compound  space group  method  result
AgBi2TaO6  P2_1/c  r2SCAN  elastic constant (C44) 65.2 GPa; elastic constant (C55) 54.7 GPa; elastic constant (C66) 32.9 GPa; elastic constant (C15) 4.2 GPa; elastic constant (C25) -4.6 GPa; elastic constant (C35) 11.8 GPa
Ag2SbF8  C2/m  r²SCAN+rVV10  elastic constant (C46) 1.7 GPa
ScZrAu2Ga2  P-6m2  r2SCAN  elastic constant (C11) 225 GPa; elastic constant (C12) 116 GPa; elastic constant (C13) 79.3 GPa; elastic constant (C33) 138 GPa; elastic constant (C44) 62.9 GPa
Rb4H4Te2O10·10H2O  P-1  r2SCAN  elastic constant (C45) 0.3 GPa; elastic constant (C46) -0.5 GPa; elastic constant (C56) -0.5 GPa
Sc2AuAl3  R-3m  r2SCAN  elastic constant (C11) 199 GPa; elastic constant (C12) 51.9 GPa; elastic constant (C13) 62.8 GPa; elastic constant (C33) 220 GPa; elastic constant (C44) 70.3 GPa; elastic constant (C14) -1.5 GPa
La2Al2Ge3  C2/m  r2SCAN  elastic constant (C46) 0.1 GPa
La3Pt4Ge2  C2/m  r2SCAN  elastic constant (C11) 135 GPa; elastic constant (C12) 96.1 GPa; elastic constant (C13) 83.8 GPa; elastic constant (C22) 176 GPa; elastic constant (C23) 106 GPa; elastic constant (C33) 137 GPa
PdAlSi  F-43m  r2SCAN  elastic constant (C11) 170 GPa; elastic constant (C12) 127 GPa; elastic constant (C44) 44.9 GPa
NbCo2Zn  P4/mmm  r2SCAN  elastic constant (C11) 242 GPa; elastic constant (C12) 153 GPa; elastic constant (C13) 120 GPa; elastic constant (C33) 240 GPa; elastic constant (C44) 91.2 GPa; elastic constant (C66) 119 GPa
Cu5Al3  Cmmm  r2SCAN  elastic constant (C11) 156 GPa; elastic constant (C12) 144 GPa; elastic constant (C13) 130 GPa; elastic constant (C22) 254 GPa; elastic constant (C23) 34.7 GPa; elastic constant (C33) 269 GPa
AcIrH4  C2/c  r2SCAN  elastic constant (C46) -3.4 GPa
BaNbO2(AsO4)  P2_1/c  r2SCAN  elastic constant (C44) 36.5 GPa; elastic constant (C55) 23.0 GPa; elastic constant (C66) 31.4 GPa; elastic constant (C15) 4.9 GPa; elastic constant (C25) -3.8 GPa; elastic constant (C35) 1.3 GPa
HfSnO4  Cmmm  r2SCAN  elastic constant (C44) 96.6 GPa; elastic constant (C55) 111 GPa; elastic constant (C66) 41.1 GPa
RbCO3  C2/c  r2SCAN  elastic constant (C11) 26.3 GPa; elastic constant (C12) 20.0 GPa; elastic constant (C13) 21.0 GPa; elastic constant (C22) 60.4 GPa; elastic constant (C23) 21.2 GPa; elastic constant (C33) 56.1 GPa
ordered Sr1.25Ca0.75Si  Pm  r2SCAN  elastic constant (C11) 59.5 GPa; elastic constant (C12) 18.2 GPa; elastic constant (C13) 19.3 GPa; elastic constant (C22) 68.0 GPa; elastic constant (C23) 28.4 GPa; elastic constant (C33) 61.7 GPa
SrZnF4  P2_1/c  r2SCAN  elastic constant (C11) 119 GPa; elastic constant (C12) 70.0 GPa; elastic constant (C13) 52.2 GPa; elastic constant (C22) 134 GPa; elastic constant (C23) 67.8 GPa; elastic constant (C33) 110 GPa
PtGeTe4  C2/m  r²SCAN+rVV10  elastic constant (C11) 61.8 GPa; elastic constant (C12) 55.5 GPa; elastic constant (C13) 35.1 GPa; elastic constant (C22) 126 GPa; elastic constant (C23) 25.1 GPa; elastic constant (C33) 115 GPa
Li2GeTeO6  R3  r2SCAN  elastic constant (C15) 5.7 GPa
WNiP2  P6_3/mmc  r2SCAN  elastic constant (C11) 335 GPa; elastic constant (C12) 131 GPa; elastic constant (C13) 136 GPa; elastic constant (C33) 375 GPa; elastic constant (C44) 151 GPa
BaInP  Pnma  r²SCAN+rVV10  elastic constant (C44) 27.7 GPa; elastic constant (C55) 30.7 GPa; elastic constant (C66) 31.3 GPa
C8H8Cu2N8  P2_1/c  r²SCAN+rVV10  elastic constant (C11) 47.0 GPa; elastic constant (C12) 21.1 GPa; elastic constant (C13) 45.9 GPa; elastic constant (C22) 40.7 GPa; elastic constant (C23) 28.9 GPa; elastic constant (C33) 62.7 GPa
Hg2V2O7  Pnma  r2SCAN  elastic constant (C11) 162 GPa; elastic constant (C12) 79.4 GPa; elastic constant (C13) 90.8 GPa; elastic constant (C22) 195 GPa; elastic constant (C23) 74.4 GPa; elastic constant (C33) 120 GPa
HoCoSn  Pnma  r2SCAN  elastic constant (C11) 131 GPa; elastic constant (C12) 44.4 GPa; elastic constant (C13) 51.0 GPa; elastic constant (C22) 173 GPa; elastic constant (C23) 56.0 GPa; elastic constant (C33) 116 GPa
Ca6Ni5O15  P2_1  r²SCAN+U  elastic constant (C46) 4.4 GPa